Computed values

r2SCAN+D4 run on Ag2IF·H2O [P21] finished: unit cell volume (Z = 2) = 222.2 Å³
AM05 run on Fe2(SeO3)3 [P63/m] finished: unit cell volume = 415.2 Å³, number of atoms in the cell = 28
PBEsol run on MnSn4Te4Se [I4] finished: unit cell volume = 577.2 Å³, number of formula units Z = 2
revPBE run on EuSe2 [I4/mcm] finished: unit cell volume = 325.1 Å³, number of formula units Z = 4, volume per atom = 27.09 Å³